{"compound": "K3GdV2O8", "space_group": "P21/m", "method": "r2SCAN shifted to the HSE06 gap", "refractive index at 589 nm (along b)": 1.90, "refractive index at 589 nm (at 16° from a)": 1.90, "refractive index at 589 nm (at 16° from c)": 1.92}
{"compound": "Au₂Ba (110)", "space_group": "I4₁/amd", "system": "7.8 Å film", "method": "vdW-DF", "remark": "doubtful: it includes the strain energy of another functional's geometry", "surface energy [J/m²]": 0.7}
{"compound": "Sn₂Cu₃Ca", "space_group": "C2/m", "method": "r²SCAN", "interband ε2 (0.5 eV)": 65, "interband ε2 (0.75 eV)": 32, "interband ε2 (1 eV)": 23, "interband ε2 (1.25 eV)": 18, "interband ε2 (1.5 eV)": 17, "interband ε2 (2 eV)": 12}
{"compound": "Cs2SF6", "space_group": "P-3m1", "method": "r²SCAN", "distance to the next valence band [eV]": 2.54}
{"compound": "Nb₂TiSi₂", "space_group": "P4/mbm", "system": "In(Si) defect, 1 in 12", "method": "optB88-vdW", "remark": "doubtful: it includes the strain energy of another functional's geometry", "substitution energy [eV]": 2.5}
{"compound": "SnHf₃O₈", "space_group": "P2", "system": "Fe(Hf) defect, site 1c at 0.5 0.5 0", "method": "r2SCAN with HSE06 band edges", "remark": "further charges may be stable", "transition level above valence band (-1/-2) [eV]": 4.16, "transition level below conduction band (-1/-2) [eV]": 1.34, "transition level above valence band (-2/-4) [eV]": 5.06, "transition level below conduction band (-2/-4) [eV]": 0.45}
{"compound": "Ti₂Zn₃O₇", "space_group": "Cmc2₁", "system": "at 300 K", "method": "r²SCAN", "lattice thermal conductivity [W/(m K)]": 2.9, "isotopically pure lattice thermal conductivity [W/(m K)]": 2.9, "lattice thermal conductivity in 100 nm grains [W/(m K)]": 2.4, "lattice thermal diffusivity [mm²/s]": 0.91, "isochoric heat capacity [MJ/(m³ K)]": 3.19, "heat capacity weighted anharmonic linewidth percent of frequency": 4.8}
{"compound": "Y3Ir2Sn3", "space_group": "Cmcm", "method": "r²SCAN", "resistivity times mean free path along worst axis [×10⁻¹⁶ Ω m²]": 35.8}